Computed values

ZnCd$_{7}$Cu$_{16}$Si$_{8}$S$_{32}$ (Cm), (11$\bar{1}$)-oriented surface by r²SCAN => surface energy γ 0.60 J m⁻²
Sc2OsSn (P4/mmm) by r²SCAN (remark: with spin-orbit coupling) => formation energy with respect to competing phases 60 meV atom⁻¹
PbGe9 (Cm) by PBEsol => elastic Debye temperature θ$_{D}$ 289.5 K
Ga$_{2}$ZnBaGe (Imm2) by r²SCAN => free-carrier plasma energy without interband screening 3.49 eV, unscreened plasma energy (minimum over polarisation directions) 2.71 eV, first (lowest) plasmon energy 12.35 eV, solar absorptance α$_{s}$ (opaque) 42 %, visible light transmission (VLT) through a 10 nm film 17 %, spectral width of the hyperbolic regime 0.00 eV
TaRh (Cmcm) by HSE06 => lowest ω$_{opt}$(Γ) (< 0 if imaginary) 103.0 1/cm
SiC (P6$_{3}$mc), N substituting for C (NC), 2a (0, 0, 0.3), allowed μ$_{i}$ giving the lowest defect ΔH$_{f}$ by r2SCAN with HSE06 band edges (remark: further charges may be stable) => defect formation energy with E$_{F}$ halfway between the VBM and CBM 0.14 eV
RbCsGeF$_{4}$Br$_{2}$ (I$\bar{4}$m2) by LDA => E$_{form}$ -2.43 eV atom⁻¹
FeSnF4 (C2/c) by r2SCAN+U => mean Fe Bader volume 9.9 Å^3, mean Sn Bader volume 20.5 Å^3, mean F Bader volume 13.8 Å^3
cubic GaAs, N substituting for As neighboring Si substituting for Ga (NAs–SiGa) by HSE06 => charge-state transition level (+1/−1) referenced to the VBM 1.18 eV, charge-state transition level (+1/−1) under the CBM 0.17 eV
Al$_{4}$In$_{2}$N$_{3}$As$_{3}$ (P3m1) by PBEsol (remark: without LO-TO splitting) => top zone-centre optical mode 708 1/cm
InTlK$_{2}$Cl$_{8}$ (I$\bar{4}$) by sX-LDA => computed band gap 3.61 eV
Sr2AgRuO6 (R3) by r²SCAN => hydrostatic pressure coefficient of the energy gap 22.1 meV/GPa, computed band-gap deformation potential dE_g/d ln V -2.19 eV, computed direct band gap deformation potential ∂E$_{g}$,dir/∂ln V -2.20 eV, fractional change in magnetic moment per fractional change in volume -1.11, bulk modulus (K) 99.1 GPa
ZnY$_{2}$Te (Cmcm) by r2SCAN+rVV10 => E$_{form}$ -0.98 eV atom⁻¹
NbNi$_{0.75}$Cr$_{0.25}$P (Pnma), statistically disordered mixed crystal by r²SCAN => mean atomic volume 13.0 Å³ per atom
GaIn$_{4}$As$_{4}$Sb (I$\bar{4}$m2), under biaxial strain of +1.5% in the (001) plane, other dimensions fixed by PBEsol => lowest ω$_{opt}$(Γ) (< 0 if imaginary) 36.10 1/cm
LaPdScTe3 (P21/m) by r2SCAN+rVV10 => elastic tensor component C$_{44}$ 28.1 GPa, elastic tensor component C$_{55}$ 15.9 GPa, elastic tensor component C$_{66}$ 44.8 GPa, elastic tensor component C$_{15}$ -8.8 GPa, elastic tensor component C$_{25}$ -5.5 GPa, elastic tensor component C$_{35}$ 0.0 GPa
Au$_{5}$SiSb (P4/mmm) by HSE06 => D(E) averaged from about 0.2 eV below to about 0.2 eV above E$_{F}$ 0.225 states/eV per atom
TlNaPo (P4/nmm) by r2SCAN+rVV10 => minimum Na–Po interatomic distance 3.18 Å, minimum Tl–Po interatomic distance 3.21 Å
Zn$_{8}$AuPt$_{2}$ (Immm) by r²SCAN => bulk elastic modulus 121 GPa
Al$_{3}$Ni$_{2}$CoRu$_{2}$ (R3m) by MS0 => net magnetic moment μ 0.37 μ_B/atom
Fe$_{3}$Ta (Fm$\bar{3}$m) by r²SCAN => Ta spin moment magnitude (with SOC) 0.52 Bohr magnetons, total m$_{s}$ (with SOC) 5.77 μB per formula unit
Fm$\bar{3}$m NiSi$_{2}$(110)/F$\bar{4}$3m InSb(110) interface by r2SCAN+rVV10 => shortest film–substrate distance 2.60 Å, interfacial dipole 0.498 eV
amorphous SrO/La$_{2}$O$_{3}$-doped ZrO$_{2}$ (19.6 mol% SrO and 3.1 mol% La$_{2}$O$_{3}$) by r2SCAN+rVV10 (remark: a learned potential made the glass) => volumetric mass density 5.213 g/cm³, elastic modulus (E) 107.396 GPa, ⟨CN_cation⟩ 6.377, average distance between bonded atoms 2.240 Å, formation energy -3.624 eV atom⁻¹
PuCe$_{3}$O$_{4}$Cl$_{4}$ (P4mm) by r2SCAN+U => mean Ce Bader volume 18.3 Å^3, mean Pu Bader volume 18.8 Å^3, mean O Bader volume 12.4 Å^3, mean Cl Bader volume 26.1 Å^3
Mg$_{3}$As$_{2}$O$_{8}$ (Cmce) by r²SCAN => conduction-band density-of-states effective mass 0.41 m_0, conduction band effective density of states N$_{c}$ at room temperature 6.6e+18 cm^-3, energy offset of the second conduction band from the first 1.82 eV, hole effective mass 2.9 m_0, hole DOS effective mass 8.2 m_0, effective valence band density of states (300 K) 5.9e+20 cm^-3
NbLa$_{2}$Ba$_{2}$As$_{5}$ (Pnma) by r²SCAN => net magnetic moment μ 0.00 μ_B/atom
TiFe4Ga3 (Pmmm) by r²SCAN => n(Ga 4p) per atom summed over filled states 2.6, gallium 4p band centre (filled states only, Fermi level at zero) -4.08 eV
AuK$_{2}$P (Cmcm) by PBE0 => computed minimum direct band gap 1.939 eV
GaCdAgSe$_{3}$ (Cm) by r2SCAN+rVV10 => E$_{form}$ -0.56 eV atom⁻¹
InGaAl2N4 (Amm2), -1% biaxial strain in the (001) plane by PBEsol => mean atomic volume 11.8 Å³ per atom
HfPtBa$_{2}$O$_{6}$ (Fm$\bar{3}$m), 300 K by r²SCAN => ω at 50% κ$_{ph}$ accumulation (100 nm grains) 108 1/cm, ω at 90% κ$_{ph}$ accumulation (100 nm grains) 251 1/cm
K$_{3}$Cs$_{3}$TeS$_{2}$Se$_{3}$ (R3) by LAK (remark: doubtful: it includes the strain energy of another functional's geometry) => E$_{form}$ -1.12 eV atom⁻¹